Computed values

Y₂PdPt [Pmc2₁, orthorhombic] by r2SCAN → bare plasma frequency ωpl 3.64 eV, rms electron group velocity at EF 4.23 ×10⁵ m/s, bulk resistivity × electron mean free path 16.6 ×10⁻¹⁶ Ω m², lowest free-carrier plasma energy 2.99 eV, maximum plasma frequency 4.00 eV, best-axis ρλ 13.9 ×10⁻¹⁶ Ω m²
VSn₂Se₆ [P3̄1m, trigonal], sheet, 1 ML by r2SCAN+D3(BJ) → WF 5.98 eV